Sn₂SeTe in Cm was studied in PBEsol, where its conventional cell volume equals 686.7 Å³ and its number of formula units Z equals 6.
Within PBEsol, Ni₂PtCu₃ in P3m1 is found to have a conventional cell volume (6 atoms) of 71.21 Å³.
Within r2SCAN+rVV10, Fe₄Na₃O₈ in P1 is found to have a conventional cell volume (15 atoms) of 203.1 Å³.
Within r²SCAN, WHfCs₂B₂O₉ in P2₁2₁2₁ is found to have a conventional cell volume of 1078 Å³ and a number of formula units Z of 4.
Ir₃Rh in P6̄m2 was studied in r²SCAN, where its conventional cell volume equals 56.56 Å³ and its number of atoms in the cell equals 4.
Within rev-vdW-DF2, HS₂Br₃ in P1 is found to have a conventional cell volume (6 atoms) of 167.7 Å³.
Within r²SCAN, Ga₅Y₃ in Pnma is found to have a conventional cell volume (32 atoms) of 674.6 Å³.
SmTlP₂Se₆ in P2₁ was studied in r2SCAN+rVV10, where its conventional cell volume (Z = 2) equals 524.8 Å³.
Within PBEsol, SnCuAg₂ in Pmn2₁ is found to have a conventional cell volume of 134.2 Å³, a number of formula units Z of 2 and a volume per atom of 16.77 Å³.
MgCdZnTeSe2 in C2 was studied in HSE06, where its conventional cell volume equals 674.5 Å³ and its number of atoms in the cell equals 24.
Within r²SCAN, thallium fluoride (TlF) in Fm3̄m is found to have a conventional cell volume (Z = 4) of 171.9 Å³ and a volume per atom of 21.48 Å³.
Within r²SCAN, ZnRuCa₂N in P4/mmm is found to have a conventional cell volume of 93.70 Å³ and a number of atoms in the cell of 5.
Hg₉Be₂MgS₆Te₆ in Cm was studied in HSE12+SOC, where its conventional cell volume equals 1326 Å³, its number of formula units Z equals 2 and its volume per atom equals 27.63 Å³.
Within r²SCAN, HfSiGe₂O₈ in Cmmm is found to have a conventional cell volume (Z = 2) of 233.1 Å³ and a volume per atom of 9.710 Å³.
Within PBEsol, AlMg₇ in P6̄m2 is found to have a conventional cell volume of 172.5 Å³ and a number of atoms in the cell of 8.
ScSeCl in F4̄3m was studied in PBEsol, where its conventional cell volume (12 atoms) equals 263.4 Å³.
V2NiSi2 in Immm was studied in HSE06, where its conventional cell volume equals 123.3 Å³, its number of formula units Z equals 2 and its volume per atom equals 12.33 Å³.
Within HSEsol, Pt₅Zr in Cmmm is found to have a conventional cell volume (12 atoms) of 185.8 Å³.
Within HSE06, PtPdRh₆ in Cmmm is found to have a conventional cell volume of 221.5 Å³ and a number of formula units Z of 2.
BiLi₂RbCl₆ in R3̄ was studied in MACE-MPA-0 (machine-learned potential), where its conventional cell volume (hexagonal axes) equals 933.2 Å³ and its number of formula units Z equals 3.
IrSbS in Pmn2₁ was studied in revPBE, where its conventional cell volume equals 120.7 Å³ and its number of atoms in the cell equals 6.
Within HSE06, Ag₈Si₃GeS₁₂ in P1 is found to have a conventional cell volume of 533.5 Å³ and a number of formula units Z of 1.
Within BEEF-vdW, copper (Cu) is found to have a conventional cell volume of 49.44 Å³ and a number of atoms in the cell of 4.
HgLi₂GeO₄ in I4̄2m was studied in r²SCAN, where its conventional cell volume (16 atoms) equals 188.0 Å³.